Simulation summary

Calculations on wolframite-type GaTaO4 with MACE-MPA-0 (machine-learned potential) yield a unit cell volume (12 atoms) of 131.9 Å³.
With vdW-DF3-opt1, we obtain for As1 I1 Sr1 Zn1 [R-3m] a unit cell volume (hexagonal axes) of 696.7 Å³ and a number of formula units Z of 6.
Calculations on Mo1 Nb2 Ta1 W2 [Cmmm] with PET-OMat-S (machine-learned potential) yield a unit cell volume of 204.3 Å³, a number of formula units Z of 2 and a volume per atom of 17.03 Å³.
Calculations on Ag4 Er1 Re1 [F-43m] with PET-OMat-S (machine-learned potential) yield a unit cell volume (Z = 4) of 454.7 Å³.